Within r2SCAN+rVV10, BaAu2InSe4 [I222, no. 23] is found to have a shear modulus of 14.4 GPa, a Young's modulus of 38.6 GPa, a Poisson ratio of 0.34, a density of 7.45 g/cm³, a hydrostatic bulk modulus of 39.3 GPa and a universal anisotropy index of 0.55.
Within r²SCAN, La6PdSn2 [P-62m] is found to have a shear modulus of 19.5 GPa, a Young's modulus of 51.3 GPa, a Poisson ratio of 0.31, a density of 6.70 g/cm³, a hydrostatic bulk modulus of 45.8 GPa and a universal anisotropy index of 0.06.
Within r²SCAN, ScHf7 [Immm] is found to have a states at Fermi level with spin-orbit coupling of 0.45 per eV per atom and a cohesive energy with spin-orbit coupling of 5.75 eV/atom.
LaHBrI [P-3m1] (on the lattice of YHBrI) was studied in HSE06+D3(BJ), where its calculated smallest direct gap equals 3.876 eV.
Within r2SCAN+U, Cs2TlFeF6 [Fm-3m, no. 225] is found to have a net magnetic moment of 0.00 μB/atom.
RbLiRuCl6 [P312] was studied in r2SCAN+rVV10, where its formation energy equals -1.42 eV/atom.
Within r²SCAN, trigonal K2GeF6 is found to have a mean phonon frequency (K) of 121 cm-1, a mean phonon frequency (Ge) of 311 cm-1 and a mean phonon frequency (F) of 315 cm-1.
The neutral Ge self-interstitial (Ge_i) in MgAl2GeN4 [Pm, no. 6] (32-atom supercell) was studied in DD-PBE0, where its calculated widest gap near the Fermi level equals 2.701 eV and its calculated gap between filled and empty levels equals 2.701 eV.
La4PTe2Se [P2/m] was studied in r2SCAN+rVV10, where its mean Bader basin volume (La) equals 23.9 Å³, its mean Bader basin volume (P) equals 32.8 Å³, its mean Bader basin volume (Te) equals 42.1 Å³ and its mean Bader basin volume (Se) equals 33.2 Å³.
Sr3Ti2O5F4 [I4/mmm, no. 139] was studied in r²SCAN, where its distance to the next valence band equals 0.02 eV.
Within Boltzmann equation in r2SCAN+rVV10, Ru2TaIn [Fm-3m, no. 225] (temperature: 300, grain: 20) (remark: without scattering by electrons) is found to have a mean lattice thermal conductivity at 300 K by the Boltzmann equation in r2SCAN of 24.19 W/(m K), a lattice thermal conductivity in its worst direction at 300 K by the Boltzmann equation in r2SCAN of 24.19 W/(m K), a ratio of the best direction's lattice thermal conductivity to the worst's at 300 K by the Boltzmann equation in r2SCAN of 1.00 and a mean lattice thermal conductivity in r2SCAN with dispersion forces at 300 K in grains of 20 nm of 7.79 W/(m K).
The (101) surface of Hf4CuP [P4/mcc] (6.0 Å film) was studied in r2SCAN+SOC, where its density of states within about 0.2 eV of the Fermi level equals 0.968 states/eV per atom.
FrMnCl3 [P63/mmc, no. 194] was studied in r2SCAN+U+rVV10, where its mean Bader charge (Fr) equals 0.89 e, its mean Bader charge (Mn) equals 1.43 e and its mean Bader charge (Cl) equals -0.77 e.
Hf4InSnC2 [P-6m2] was studied in r²SCAN, where its field gradient Vzz (C) equals 0.14 ×10²¹ V/m² and its field gradient's asymmetry (C) equals 0.00.
SrCeAg2Br8 [P-1, no. 2] was studied in r2SCAN+rVV10, where its energy above hull equals 55 meV/atom, its cohesive energy equals 3.48 eV/atom and its density equals 4.71 g/cm³.
Holes in Sr4V2O9 [P-3c1] was studied in r2SCAN + spin-orbit coupling (remark: The holes are so heavy that they may hop rather than move in bands, which the calculation assumes), where its Seebeck coefficient at 600 K (doping 1e+18 per cm³) equals 834 μV/K, its Seebeck coefficient at 600 K (doping 1e+19 per cm³) equals 636 μV/K, its Seebeck coefficient at 600 K (doping 1e+20 per cm³) equals 437 μV/K and its Seebeck coefficient at 600 K (doping 1e+21 per cm³) equals 234 μV/K.
CuSeO4 [C2/c, no. 15] was studied in PBEsol+DMFT, where its largest lasting moment of a d shell in the paramagnet equals 0.853 μB and its largest instantaneous moment of a d shell equals 0.938 μB.
ZnAl2SnN4 [Pm] was studied in r²SCAN, where its calculated widest gap near the Fermi level equals 1.230 eV and its calculated gap between filled and empty levels equals 1.230 eV.
CuAg2P [P1] was studied in r2SCAN+rVV10, where its formation energy equals -0.01 eV/atom.
Within r²SCAN, ordered Hf0.5Ti0.5FeSb [P-4m2, no. 115] (remark: the magnetic order is undecided) is found to have a largest atomic moment of 1.87 μB, a magnetisation of 0.00 T and a size of the spin polarisation at Fermi level of 0.00 %.
Cs2SiTe2S [C2/m, no. 12] was studied in r²SCAN, where its r2SCAN gap without the coupling equals 2.35 eV.
Ca3CoN3 [P63/m, no. 176] was studied in r²SCAN, where its Curie Weiss temperature equals -72 K.
ScRuSb [P-62m, no. 189] was studied in r²SCAN, where its interband ε2 (3 eV) equals 17 and its interband ε2 (5 eV) equals 8.1.
MnPd7Sb2Te2 [I4/mmm, no. 139] was studied in r²SCAN, where its field gradient Vzz (Sb) equals -17.1 ×10²¹ V/m², its field gradient's asymmetry (Sb) equals 0.00, its quadrupole coupling size (Sb) equals 225 MHz, its highest NQR line (Sb) equals 67.5 MHz, its field gradient Vzz (Te) equals -13.2 ×10²¹ V/m² and its field gradient's asymmetry (Te) equals 0.00.
Within HSE, a Li-for-Ca substitution (Li_Ca) in CaZn2Sb2 [P-3m1, no. 164] is found to have a transition level above valence band (0/-1) of 0.00 eV and a transition level below conduction band (0/-1) of 0.50 eV.
Within r²SCAN, IrTaO4 [Cmmm] is found to have a formation energy of -2.02 eV/atom.
Mo2O5 [Pmmn, no. 59] was studied in r2SCAN+U+rVV10, where its net magnetic moment equals 0.00 μB/atom.
Within r²SCAN, Mg2Pd8Bi [Immm, no. 71] is found to have an interband ε2 (0.5 eV) of 74, an interband ε2 (0.75 eV) of 52, an interband ε2 (1 eV) of 37, an interband ε2 (1.25 eV) of 32, an interband ε2 (1.5 eV) of 26 and an interband ε2 (2 eV) of 16.
Al2VO4 [I-42d, no. 122] was studied in HSE, where its volume equals 9.5 Å³/atom.
Within the study of adsorption in HSE06 (starting from r2SCAN+rVV10's structures), the (102) face of AgZn2GaTe4 [I-42m, no. 121] is found to have an adsorption energy of O by HSE06 of 1.82 eV, an adsorption energy of S by HSE06 of 0.63 eV and an adsorption energy of O less that of S by HSE06 of 1.19 eV.
Within r²SCAN, the (001) surface of CaBiCuS3 [P21/m] (ending in S over S and Bi) is found to have a surface energy of 0.36 J/m2.
Within r²SCAN, Eu6Cl3F11 [Pm] is found to have a density of 5.84 g/cm³, a cohesive energy of 5.22 eV/atom and a states at Fermi level of 1.50 per eV per atom.